Calculated properties

- Ni9FeSn2 (space group Immm, no. 71): GGA-PBEsol Fe–neighbour distance averaged over the 12 closest atoms 2.487 Å